MgSr2O2ClBr (space group I4mm, #107)
functional: PBEsol+D3
formation energy: -2.9 eV/atom

Pt2Ge/In2AsP(001)
functional: r2SCAN with HSE06 band edges
remark: this method failed a lab check: a barrier's change between two contacts on one III–V crystal; this method failed a lab check: a barrier's change between two nitrides or other such compounds on Si or Ge
electron barrier: 0.254 eV
hole barrier: 0.497 eV

Bi3MnFe3ThO12 (space group R3)
functional: r²SCAN
largest atomic moment: 3.84 μB
magnetisation: 0.00 T
lead of parallel spins over the best other order: -204.3 meV per magnetic atom

TlNi2Te3 (space group P-3m1)
functional: r2SCAN+rVV10
calculated band gap: 0.0 eV

CdAu2GeSeSTe2 (space group Cm, #8)
functional: HSEsol
calculated band gap: 0.5 eV

GeSi2S6 (space group C2/c, #15), at a temperature of 300 K
functional: r²SCAN
lattice thermal conductivity: 3.0 W/(m K)
isotopically pure lattice thermal conductivity: 3.1 W/(m K)
lattice thermal conductivity in 100 nm grains: 2.1 W/(m K)
lattice thermal diffusivity: 2.0 mm²/s
isochoric heat capacity: 1.52 MJ/(m³ K)
heat capacity weighted anharmonic linewidth percent of frequency: 1.4

BiSr5As2 (space group I4/mcm, #140)
functional: r2SCAN+rVV10
electrons outside the atoms per formula unit: 0.37

Ga3Na4Ge3O12Cl (space group P-43n, #218)
functional: HSE
calculated least direct gap: 5.46 eV

C28H30MnN6O8S2 (space group P-1)
functional: r2SCAN+rVV10
magnetisation: 0.077 T

Ac2O3 (space group P-3m1, #164)
functional: r²SCAN
mean Bader charge (Ac): 2.21 e
mean Bader charge (O): -1.47 e

SnCd3O (space group Pm-3m, #221)
functional: HSE
volume: 20 Å³/atom

GaMnMoC (space group P6_3mc, #186)
functional: r²SCAN
wavelength (dip in reflectance): 410 nm
reflectance (dip in reflectance): 46 %

SnAg2BaF8 (space group P2/m, #10)
functional: r²SCAN
electronic permittivity: 2.50
ionic permittivity: 5.93
refractive index: 1.58
birefringence: 0.021
reflectance below the gap: 0.051
electronic polarisability: 15.3 Å³ per formula unit

YNd2Na3Te6 (space group C2/m, #12)
functional: r2SCAN+rVV10
hole mass (along a): 0.44 m_e
hole mass (along b): 0.45 m_e
hole mass (normal to the ab plane): 1.8 m_e

HfYbP2 (space group R-3m, #166)
functional: r²SCAN
states at the Fermi level per eV per atom of its element (Yb 5d): 0.089
states at the Fermi level per eV per atom of its element (Yb 4f): 1.06
states at the Fermi level per eV per atom of its element (Hf 5d): 0.15
states at the Fermi level per eV per atom of its element (P 3p): 0.12

Ni4IrPt5 (space group P4/mmm)
functional: r²SCAN
interband ε2 (0.5 eV): 138
interband ε2 (0.75 eV): 76
interband ε2 (1 eV): 53
interband ε2 (1.25 eV): 42
interband ε2 (1.5 eV): 37
interband ε2 (2 eV): 23